crystal  symmetry  system  functional  theoretical band gap [eV]
monoclinic Ca5S4Se  C2/m  -  HSE  3.26
monoclinic RhPtLi4O6  C2  -  HSE  1.59
tetragonal SnMo3  P4/mmm  in the unit cell of Ta3Sn  HSE  0.00
cubic Hf3NpBa4O12  Im-3m  -  HSE  3.62